{"formula": "ZnO", "case": "S-for-O substitution complexed with a Cu-for-Zn substitution", "xc": "r²SCAN", "remark": "Cu_Zn–S_O can rearrange into a lower defect", "pair binding energy ((Cu_Zn–S_O)^{•} from Cu_Zn^{•} + S_O^{×}, energy released on pairing) [eV]": 0.44, "pair binding energy ((Cu_Zn–S_O)^{×} from Cu_Zn^{×} + S_O^{×}, energy released on pairing) [eV]": 0.34}
{"formula": "hafnon (HfSiO4)", "case": "Hf vacancy complexed with Si on the Hf site", "xc": "HSE", "remark": "Si_Hf–v_Hf(-4) may not be converged; v_Hf(-4) may not be converged", "pair binding energy ((Si_Hf–V_Hf)′′′′ from Si_Hf^{×} + V_Hf′′′′, energy released on pairing) [eV]": 3.28}
{"formula": "α-quartz SiO2", "case": "Cu in an interstitial position complexed with a Mg-for-Si substitution", "xc": "PBE0", "remark": "Mg_Si–Cu_i can rearrange into a lower defect; the host may rearrange around Mg_Si(0)", "pair binding energy ((Mg_Si–Cu_i)^{••} from Mg_Si^{×} + Cu_i^{••}, energy released on pairing) [eV]": 1.93}
{"formula": "Si", "case": "Ni in an interstitial position complexed with a substitutional Zn atom", "xc": "r²SCAN", "pair binding energy ((Zn_Si–Ni_i)^{×} from Zn_Si^{×} + Ni_i^{×}, energy released on pairing) [eV]": 0.92, "pair binding energy ((Zn_Si–Ni_i)′ from Zn_Si′ + Ni_i^{×}, energy released on pairing) [eV]": 0.69}
{"formula": "monoclinic HfO2", "case": "Sr-for-Hf substitution complexed with a Ba-for-Hf substitution", "xc": "HSE", "pair binding energy ((Ba_Hf–Sr_Hf)′′′′ from Ba_Hf′′ + Sr_Hf′′, energy released on pairing) [eV]": -0.43}
{"formula": "wurtzite GaN", "sg": "P63mc", "case": "Li on Ga's site next to a vacancy of N", "xc": "r²SCAN", "pair binding energy ((Li_Ga–V_N)^{•} from Li_Ga^{×} + V_N^{•}, energy released on pairing) [eV]": 2.35, "pair binding energy ((Li_Ga–V_N)′ from Li_Ga′′ + V_N^{•}, energy released on pairing) [eV]": 1.94}
{"formula": "cubic Sc2O3", "sg": "Ia-3", "case": "Si on Sc's site next to Si on Sc's site", "xc": "HSE", "pair binding energy (E_F at midgap, energy released on pairing) [eV]": 0.22, "pair binding energy (neutral defects, energy released on pairing) [eV]": 1.13}
{"formula": "Si2N2O", "sg": "Cmc21", "case": "O on N's site next to O on N's site", "xc": "HSE", "remark": "the host may rearrange around O_N–O_N(-1)", "pair binding energy ((O_N–O_N)′ from O_N′ + O_N^{×}, energy released on pairing) [eV]": 1.47}
{"formula": "rutile SnO2", "case": "Zn-for-Sn substitution complexed with an Al-for-Sn substitution", "xc": "HSE", "remark": "the host may rearrange around Al_Sn–Zn_Sn(0); the host may rearrange around Zn_Sn(+2)", "pair binding energy (E_F at the VBM, energy released on pairing) [eV]": 0.47}
{"formula": "c-BN", "case": "H in an interstitial position complexed with an O-for-N substitution", "xc": "HSE", "pair binding energy ((O_N–H_i)^{••} from O_N^{•} + H_i^{•}, energy released on pairing) [eV]": -0.64, "pair binding energy ((O_N–H_i)^{×} from O_N^{•} + H_i′, energy released on pairing) [eV]": 2.31}
{"formula": "zinc-blende GaP", "sg": "F-43m", "case": "Mg on Ga's site next to O on P's site", "xc": "HSE", "pair binding energy ((Mg_Ga–O_P)^{×} from Mg_Ga′ + O_P^{•}, energy released on pairing) [eV]": 1.39, "pair binding energy ((Mg_Ga–O_P)′ from Mg_Ga′ + O_P^{×}, energy released on pairing) [eV]": 1.10, "pair binding energy ((Mg_Ga–O_P)′′ from Mg_Ga′ + O_P′, energy released on pairing) [eV]": 0.73}
{"formula": "GaAs", "case": "Mg-for-Ga substitution complexed with an In-for-Ga substitution", "xc": "r²SCAN", "pair binding energy ((In_Ga–Mg_Ga)′ from In_Ga^{×} + Mg_Ga′, energy released on pairing) [eV]": -0.01}